Calculated properties

Q: What does PBEsol, harmonic give for CaPd2Ge2 (I4/mmm) (element: Ge)?
A: The PBEsol rms displacement of Ge along one axis at 298 K is 0.101 Å.